Calculated properties

Within MS-B86bl, hexagonal Ta₄SnC₂P (P6̄m2) is found to have an average volume per atom of 14.5 Å³/atom. Tm on Pd's site in Li2PdO2 (Immm) (in the growth that favours it most) was studied in r²SCAN with HSE06 band edges (remark: further charges may be stable), where its formation energy with the Fermi level at midgap equals 2.14 eV.